DFT results

When the strontium tin molybdenum oxide Sr4Sn11MoO16 (P1) is calculated with r²SCAN, the total spin moment is 4.00 μB/formula unit.

When defect stannite Ga2HgS4 is calculated with r²SCAN, the total magnetization per formula unit is 0.00 μB.

We ran PBE+U on the sodium titanium manganese oxide NaTi2Mn6O13 (R-3) (remark: another spin order may be lower) and found that its magnetic moment per formula unit is 24.99 μB.

When the iridium niobium antimonide Ir2NbSb (Fm-3m) is calculated with r2SCAN+rVV10, the net moment per formula unit is 0.00 μB.

We ran r²SCAN on Hf2AsN2 (P-3m1) and found that its total magnetic moment is 0.00 μB/formula unit.

We ran PBE0 on skutterudite Ru4EuSb12 and found that its magnetic moment per formula unit is 7.00 μB.

When the potassium gold carbide KAuC (Cmcm) is calculated with r²SCAN, the magnetic moment is 0.00 μB/formula unit.

We ran r²SCAN on the magnesium gallium phosphide Mg3Ga2P4 (Pbam) and found that its total spin moment is 0.00 μB/formula unit.

We ran r2SCAN+rVV10 on the thorium ruthenium iodide Th3RuI3 (P21/m) and found that its magnetic moment is 0.00 μB per formula unit.

When Hf2BBi2 (P-3m1) is calculated with r²SCAN, the net magnetic moment is 0.00 μB/formula unit.

We ran GGA-PBEsol on HfMnCu3Zn (R3m) (remark: not the ground state) and found that its total magnetic moment is 2.62 μB per formula unit.

When PbBiFeS4 (P-1) is calculated with r²SCAN, the magnetic moment is 0.00 μB/formula unit.

We ran r²SCAN on Ca4MgSn3 intermetallic (I4/mcm) and found that its net moment per formula unit is 0.00 μB.

When Pt2VS3Se3 (P3m1) is calculated with LDA (VWN) (remark: another spin order may be lower), the magnetic moment is 1.14 μB per formula unit.

When Mg3BeS4 (Pmn21) is calculated with HSE, the magnetic moment is 0.00 μB/formula unit.

When the barium uranium manganese oxide Ba2UMnO6 (Fm-3m) is calculated with GGA-PBEsol, the total magnetic moment per formula unit is 5.0 μB.

When MnVP2 (P-3m1) is calculated with GGA-PBEsol (remark: other calculations of this phase find no net moment), the total magnetization per formula unit is 1.23 μB.

We ran GGA-PBEsol on the magnesium lanthanum titanium oxide MgLaTiO4 (I4mm) (remark: another spin order may be lower) and found that its total magnetic moment is 0.97 μB per formula unit.

We ran r²SCAN on DyRhBi intermetallic (Pnma) (remark: 4f moments left out) and found that its total magnetization per formula unit is 0.00 μB.

We ran HISS on ScMnCuPt (F-43m) (remark: another spin order may be lower) and found that its total spin moment is 4.58 μB per formula unit.

We ran r2SCAN+rVV10 on C14H10MnN6Ni (C2/m) and found that its total magnetic moment per formula unit is 0.00 μB.

We ran r2SCAN+rVV10 on RbSO4F (P-1) and found that its magnetic moment is 0.00 μB/formula unit.

We ran rSCAN on MnRhPtGa intermetallic (F-43m) (remark: another spin order may be lower) and found that its net moment is 4.94 μB/formula unit.

We ran r²SCAN on the lanthanum gallium oxide LaGa3O6 (Pbcn) and found that its magnetic moment is 0.00 μB/formula unit.

We ran r2SCAN+rVV10 on the potassium barium yttrium sulfide K4BaY6S12 (C2/m) and found that its total magnetization per formula unit is 0.00 μB.

We ran PBEsol+SOC on the plutonium silicide Pu3Si2 (P4/mbm) (remark: another spin order may be lower) and found that its net moment is 14.61 μB/formula unit.

We ran r²SCAN on PtGaAl intermetallic (F-43m) and found that its total magnetic moment is 0.00 μB/formula unit.

We ran GGA-PBEsol on the strontium gallium thorium nitride SrGa4ThN6 (Cm) and found that its net magnetic moment is 0.00 μB/formula unit.

We ran vdW-DF2 on Cu2Sb-type Mn2Sb and found that its total magnetic moment per formula unit is 1.25 μB.

When Li4SmTl4Pb intermetallic (P4/m) is calculated with r²SCAN (remark: 4f moments left out), the total spin moment is 0.00 μB/formula unit.

When Mn3NbZn8 intermetallic (P3m1) is calculated with vdW-DF2 (remark: doubtful: the result may owe much to the strain of another method's geometry; another spin order may be lower), the magnetic moment is 7.74 μB/formula unit.

When RhOF (Pna21) is calculated with r²SCAN, the total magnetic moment per formula unit is 0.00 μB.